First-principles data

Q: What does PBEsol give for ThSi2-type yttrium disilicide ((110) plane strained biaxially by +3%, remaining dimensions unchanged)?
A: The density of electronic states g(E) within roughly 0.2 eV on either side of the Fermi level is 0.401 states/eV per atom, the strain-induced change in total energy is 21.38 meV atom⁻¹ and the mean biaxial stress (tension positive) is 5.692 GPa.

Q: What does r2SCAN give for tetragonal Sc4ZrNi5 (P4/mmm) ([001]–[100] shear strain: +1.5%)?
A: The density of electronic states g(E) within roughly 0.2 eV on either side of the Fermi level is 0.749 states/eV per atom, the strain-induced change in total energy is 0.580 meV atom⁻¹ and the shear stress τ is 0.769 GPa.

Q: What does PBEsol give for monoclinic Ni3Co2 (C2/c)?
A: The density of electronic states g(E) within roughly 0.2 eV on either side of the Fermi level is 1.121 states/eV per atom, the electron spin polarization in an energy window around E_F is -69.15 %, the arithmetic mean of the Voigt and Reuss shear moduli is 106.2 GPa, the aggregate Young's modulus Y (VRH) is 277.2 GPa, the highest spin magnetic moment among all atomic sites is 1.703 μB and the Poisson's ratio from the Hill-averaged bulk and shear moduli is 0.305.
Experimentally, Co0.4Ni0.6 (alloy, Fm-3m) has a Young's modulus of 199.07 GPa (film, electrodeposited).

Q: What does LDA give for hexagonal Zr6Ga2Al (P-62m)?
A: The density of electronic states g(E) within roughly 0.2 eV on either side of the Fermi level is 1.198 states/eV per atom.

Q: What does r2SCAN give for rhombohedral Sc2SbSe (R-3m) (biaxially strained by -3.6% in the (11-20) plane)?
A: The density of electronic states g(E) within roughly 0.2 eV on either side of the Fermi level is 0.463 states/eV per atom, the ⟨v_F⟩ is 5.126 10⁵ m/s, the strain-induced change in total energy is 30.24 meV atom⁻¹ and the mean biaxial stress (tension positive) is -6.255 GPa.

Q: What does HSE06 give for tetragonal LuCu2Si2 (I4/mmm)?
A: The density of electronic states g(E) within roughly 0.2 eV on either side of the Fermi level is 0.162 states/eV per atom.

Task: estimate the PBEsol+D3(BJ) result for orthorhombic La2AuSi (Amm2).
Answer: density of electronic states g(E) within roughly 0.2 eV on either side of the Fermi level 0.931 states/eV per atom and ⟨v_F⟩ 2.653 10⁵ m/s

Task: estimate the vdW-DF-cx result for tetragonal Ni5AlSe2 (I4/mmm).
Answer: density of electronic states g(E) within roughly 0.2 eV on either side of the Fermi level 0.562 states/eV per atom

Q: What does vdW-DF3-opt2 give for monoclinic NiCu2 (C2/m)?
A: The density of electronic states g(E) within roughly 0.2 eV on either side of the Fermi level is 0.721 states/eV per atom.

Task: estimate the PBEsol result for the (001) surface of Co8Ga (I4/mmm) (3.5 Å film).
Answer: density of electronic states g(E) within roughly 0.2 eV on either side of the Fermi level 1.165 states/eV per atom, electron spin polarization in an energy window around E_F -68.95 % and highest spin magnetic moment among all atomic sites 1.751 μB

Task: estimate the r2SCAN result for a (111)-oriented surface of cubic YbPt3 (Pm-3m) (thickness t = 9.3 Å) (remark: doubtful).
Answer: density of electronic states g(E) within roughly 0.2 eV on either side of the Fermi level 4.121 states/eV per atom

Q: What does BEEF-vdW give for orthorhombic ReRh2 (Cmcm) (biaxially strained by -1% in the (010) plane)?
A: The density of electronic states g(E) within roughly 0.2 eV on either side of the Fermi level is 0.675 states/eV per atom, the strain-induced change in total energy is 5.687 meV atom⁻¹ and the mean biaxial stress (tension positive) is -6.260 GPa.

Task: estimate the HSE06 result for orthorhombic Sr2IrO3 (Immm).
Answer: density of electronic states g(E) within roughly 0.2 eV on either side of the Fermi level 0.215 states/eV per atom

Q: What does PBEsol give for Ti2Ta2Ru (I4/mmm) (on the lattice of Ti2Mo2Ru)?
A: The density of electronic states g(E) within roughly 0.2 eV on either side of the Fermi level is 1.019 states/eV per atom.

Q: What does LDA give for orthorhombic MgIrZn (Imma)?
A: The density of electronic states g(E) within roughly 0.2 eV on either side of the Fermi level is 0.545 states/eV per atom.

Q: What does r2SCAN give for cubic MgZr3C (Pm-3m)?
A: The density of electronic states g(E) within roughly 0.2 eV on either side of the Fermi level is 0.473 states/eV per atom, the arithmetic mean of the Voigt and Reuss shear moduli is 89.96 GPa, the aggregate Young's modulus Y (VRH) is 217.7 GPa, the elastic stiffness c11 is 265.3 GPa, the elastic stiffness c12 is 54.87 GPa and the elastic stiffness c44 is 81.01 GPa.

Q: What does AM05 give for monoclinic SrRu2S4O2 (C2) ((001) plane strained biaxially by +2%, remaining dimensions unchanged)?
A: The density of electronic states g(E) within roughly 0.2 eV on either side of the Fermi level is 0.484 states/eV per atom.

Q: What does MS-B86bl give for the (0001) surface of Au2SnSb2 (R-3m) (8.0 Å film)?
A: The density of electronic states g(E) within roughly 0.2 eV on either side of the Fermi level is 0.936 states/eV per atom.

Q: What does WC give for tetragonal AuSn2 (I4/mcm)?
A: The density of electronic states g(E) within roughly 0.2 eV on either side of the Fermi level is 0.402 states/eV per atom.

Q: What does SCAN give for tetragonal PbSnO2Br2 (P4mm)?
A: The density of electronic states g(E) within roughly 0.2 eV on either side of the Fermi level is 0.466 states/eV per atom.

Q: What does MS-B86bl give for trigonal Zr3SSe3Te2 (P3m1) (biaxially strained by +1.2% in the (0001) plane)?
A: The density of electronic states g(E) within roughly 0.2 eV on either side of the Fermi level is 0.184 states/eV per atom.

Q: What does PBEsol give for NaCl-type mercury(II) sulfide?
A: The density of electronic states g(E) within roughly 0.2 eV on either side of the Fermi level is 0.464 states/eV per atom, the ⟨v_F⟩ is 6.024 10⁵ m/s and the total energy with respect to the P3m1 structure is 115.9 meV atom⁻¹.